* Ba2Sr (Cmcm): r2SCAN+rVV10 volume of the conventional unit cell (Z = 4) 722.6 Å³
* ZrTiS4 (Cmmm): GFN1-xTB (tight binding) (remark: doubtful: it relaxed to a cell whose proportions differ from the given one's by over 8%) unit cell volume 243.6 Å³, number of atoms in the cell 12
* barium yttrium oxide (BaY2O4) (Fd-3m): SevenNet-l3i5 (machine-learned potential) unit cell volume 1018 Å³, number of formula units Z 8
* Li4Mg3ZnAs4 (P-43m): GGA-PBEsol cell volume (12 atoms) 225.8 Å³, volume per atom 18.82 Å³
* La3MgCu2 (P4/mmm): r²SCAN volume of the conventional unit cell 160.0 Å³, number of atoms in the cell 6
* HfPdAgZn (F-43m): r²SCAN unit-cell volume 266.4 Å³, number of formula units Z 4, volume per atom 16.65 Å³
* CaRuIrAs2 (I-4m2): rev-vdW-DF2 volume of the unit cell 187.2 Å³, number of atoms in the cell 10, volume per atom 18.72 Å³
* Bi2ZnTiO6 (R3): HSE unit cell volume (hexagonal axes, Z = 3) 387.6 Å³
* gallium selenide (GaSe) (Fm-3m): rev-vdW-DF2 cell volume 167.0 Å³, number of formula units Z 4
* NdIrGe3H (Cm): r²SCAN unit cell volume (12 atoms) 206.4 Å³
* AgCuAs2S2 (Pmn2_1): GGA-PBE cell volume V (12 atoms) 264.0 Å³, volume per atom 22.00 Å³
* LiCuSe (P-6m2): HSE unit cell volume (3 atoms) 54.57 Å³
* Hf3Ta2C4 (P-3m1): r²SCAN cell volume V (Z = 1) 116.4 Å³, volume per atom 12.93 Å³
* Mg3CrTi2N6 (P2/c): GGA-PBEsol unit cell volume (Z = 2) 226.1 Å³
* Ti2CdSi (P4/mmm): r²SCAN volume of the unit cell 65.41 Å³, number of atoms in the cell 4
* RbIBr2 (R-3m): PET-MAD-S 1.6 (machine-learned potential) cell volume V (hexagonal axes) 458.9 Å³, number of atoms in the cell 12
* C8H12S4 (P-1): r2SCAN+D3(BJ) volume of the conventional unit cell (24 atoms) 263.4 Å³, volume per atom 10.98 Å³
* Rb3AgF4 (Immm): GGA-PBEsol unit cell volume (Z = 2) 327.3 Å³, volume per atom 20.46 Å³
* SnGeSi14 (P-42m): MACE-MPA-0 (machine-learned potential) cell volume 343.7 Å³, number of formula units Z 1
* Mg3Cd2Zn3Te8 (Cmm2): r²SCAN conventional cell volume 1026 Å³, number of formula units Z 2
* KBa2O6I (R-3): GAM unit cell volume (hexagonal axes, 30 atoms) 511.4 Å³
* HfZrSe10 (Amm2): r2SCAN+D3(BJ)-ATM+SOC unit cell volume 632.0 Å³, number of formula units Z 2
* BaSnS2 (P2_1/c): r2SCAN+rVV10 cell volume V 461.4 Å³, number of atoms in the cell 16
* Ga3AlP3Sb (R3m): PET-OMat-S (machine-learned potential) unit cell volume (hexagonal axes, 24 atoms) 552.4 Å³